DFT results

With DFT (r2SCAN), we obtain for KNp(SO4)2 (P-1) (remark: without LO-TO splitting) a top optical phonon of 1221 cm⁻¹.

Calculations on Mg$_{4}$Cl$_{3}$FAt$_{4}$ (#121) with PET-MAD-S 1.6+D3(BJ) (machine-learned potential) (remark: without LO-TO splitting) yield a top optical phonon of 321 cm⁻¹.

With PET-OMAD-S (machine-learned potential), we obtain for In3Ga2PAs4 (Cm) (remark: without LO-TO splitting) a top optical phonon of 333 cm⁻¹.

Calculations on orthorhombic Cs$_{2}$SO$_{4}$ with revTPSS (remark: without LO-TO splitting) yield a top optical phonon of 1103 cm⁻¹.

With DFT (r2SCAN), we obtain for K$_{4}$Mo$_{2}$O$_{6}$S$_{2}$·3H$_{2}$O (#15) (remark: without LO-TO splitting) a top optical phonon of 3558 cm⁻¹.

Calculations on InCr$_{2}$B$_{2}$ (#65) (+1.5% uniaxial strain along [010]) with DFT (r2SCAN) (remark: without LO-TO splitting) yield a top optical phonon of 903 cm⁻¹.

Calculations on Au$_{2}$VZr$_{3}$ (#8) with PET-MAD-S 1.6 (machine-learned potential) (remark: doubtful: it relaxed to a cell whose proportions differ from the given one's by over 8%; without LO-TO splitting) yield a top optical phonon of 254 cm⁻¹.

Calculations on ReBa$_{2}$LiN$_{4}$ (#11) with DFT (r2SCAN) (remark: without LO-TO splitting) yield a top optical phonon of 974 cm⁻¹.

Calculations on ZnW$_{6}$Si (#200) with hybrid DFT (HSE06) (remark: without LO-TO splitting) yield a top optical phonon of 318 cm⁻¹.

With DFT (r2SCAN), we obtain for Sr2GeO4 (I4/mmm) (remark: without LO-TO splitting) a top optical phonon of 613 cm⁻¹.

With DFT (r2SCAN), we obtain for MgP$_{4}$O$_{11}$ (#14) (remark: without LO-TO splitting) a top optical phonon of 1364 cm⁻¹.

Calculations on Mo$_{2}$OF$_{8}$ (#12) with r2SCAN+U+rVV10 (remark: has imaginary modes; without LO-TO splitting) yield a top optical phonon of 743 cm⁻¹.

With DFT (PBEsol), we obtain for Mg5PdAl (P4/mmm) (remark: without LO-TO splitting) a top optical phonon of 281 cm⁻¹.

Calculations on CoFeTa$_{4}$ (#97) (+1.5% shear strain between [110] and [001]) with EAM (force field) (remark: without LO-TO splitting) yield a top optical phonon of 304 cm⁻¹.

With DFT (PBEsol), we obtain for ordered Cd$_{0.25}$Hg$_{0.75}$Te (#160) (at 0.5 GPa) (remark: without LO-TO splitting) a top optical phonon of 150 cm⁻¹.

With DFT (PBEsol), we obtain for Ag$_{3}$Fr$_{2}$Cl$_{5}$ (#12) (on the lattice of Fr2Na3Cl5) (remark: without LO-TO splitting) a top optical phonon of 188 cm⁻¹.